Calculated properties

hexagonal Ba2CrRuO6 (P6_3mc), transition: Curie by r²SCAN linear response, mean field → MFA Curie temperature from linear-response Jij 996 K